Computed values

Crystal; Symmetry; Case; Method; Result
Bi2Te3 (0001) (R-3m)/K3Sb (0001) (P6_3/mmc) stack; -; -; r²SCAN+rVV10; "work of separation W_sep 0.478 J/m^2; minimum distance across the interface d_min 3.39 angstrom"
V3Ge0.75As0.25; Pm-3n; substitutionally disordered alloy; DFT-r2SCAN; "mixing energy -1.1 meV per atom; regular-solution coefficient of the mixing energy -0.023 eV per shared site; net magnetic spin moment μ_spin 0.00 Bohr magnetons per atom; density 7.10 g/cm³; (V − V_Vegard)/V_Vegard 0.1 %"